DFT results

rhombohedral Al2CO (#166) | DFT-r2SCAN | unit cell volume (hexagonal axes, 24 atoms): 237.6 Å³ | volume per atom: 9.900 Å³
monoclinic Co2TiZrSi4 (#6) | DFT-r2SCAN | volume of the unit cell: 107.4 Å³ | number of formula units Z: 1